monoclinic AlAuInAs3 (Cm, no. 8); PBE+D3(BJ); cell volume 302.0 Å³; number of formula units Z 2
Hf5SSe9 (Cm); r²SCAN+D3(BJ); unit cell volume (30 atoms) 745.0 Å³
SrCaSn (F-43m); PBEsol; unit cell volume 455.7 Å³; number of atoms in the cell 12; volume per atom 37.98 Å³
trigonal NbTa3Hf2C6 (P-3m1, no. 164); r2SCAN; volume of the conventional unit cell 138.5 Å³; number of formula units Z 1
orthorhombic AuZr3N (Cmcm, no. 63); r2SCAN; unit cell volume (Z = 4) 351.2 Å³
Ca2N2H (C2/c); AM05; conventional cell volume 293.3 Å³; number of atoms in the cell 20
Sr6AgPt (P-3); r2SCAN; unit-cell volume (Z = 3) 1085 Å³
tetragonal SrBaF4 (P4/mmm, no. 123); SevenNet-l3i5 (machine-learned potential); unit-cell volume (6 atoms) 111.9 Å³